Simulation summary

Ni2VTiSi3Ge (space group C2/m)
functional: r²SCAN
conventional cell volume: 200.4 Å³
number of formula units Z: 2

rock salt scandium arsenide (space group Fm-3m)
functional: GGA-PBEsol
conventional cell volume: 159.0 Å³
number of atoms in the cell: 8
volume per atom: 19.87 Å³